ReFeO5 (P4/n) / r2SCAN meta-GGA / calculated band gap E_g 0.98 eV
MgCd2Te3 (P3m1) / DFT-LDA / average volume per atom 32.4 Å³ per atom
NaCaP (Pnma) / r2SCAN meta-GGA / crystallographic density D_x 2.29 g/cm³ / energy relative to the most stable decomposition products 22 meV/atom / atomisation energy per atom 3.17 eV per atom
L12 ScAl3 (Pm-3m), -4.5% biaxial strain in the (110) plane, other dimensions held / DFT (PBEsol) / D(E) averaged from about 0.2 eV below to about 0.2 eV above E_F 0.300 states/eV per atom / ⟨v_F⟩ 7.437 10⁵ m/s / Drude plasma energy ħω_p averaged over directions 5.953 eV / product of resistivity and electron mean free path, averaged over directions 12.30 10⁻¹⁶ Ω m² / elastic strain energy 55.66 meV/atom / avg. in-plane stress (+ = tension) -13.22 GPa